Computed values

InIrO4 (P21/c) by GGA-PBEsol -> volume of the unit cell 140.1 Å³, number of formula units Z 2, volume per atom 11.68 Å³
Al4MoTi4 (P2/m) by r²SCAN -> volume of the unit cell (18 atoms) 285.8 Å³
Pt5NiRh4 (P3m1) by PET-OMat-S (machine-learned potential) -> volume of the unit cell 146.9 Å³, number of atoms in the cell 10
Ru3Ag3Co2 (Amm2) by MACE-MPA-0 (machine-learned potential) (remark: doubtful: it relaxed to a cell whose proportions differ from the given one's by over 8%) -> volume of the unit cell (16 atoms) 232.3 Å³
BiSmO4 (C2/c) by r²SCAN -> volume of the unit cell (Z = 4) 331.4 Å³, volume per atom 13.81 Å³
Al2In2ScN5 (R3m) by PET-OMAD-S (machine-learned potential) -> volume of the unit cell (hexagonal axes, 60 atoms) 790.7 Å³
GaCaAsO (P63mc) by r²SCAN -> volume of the unit cell (Z = 2) 150.9 Å³
CoAuCuBi3 (P-3m1) by MACE-MPA-0 (machine-learned potential) -> volume of the unit cell 269.6 Å³, number of formula units Z 2, volume per atom 22.47 Å³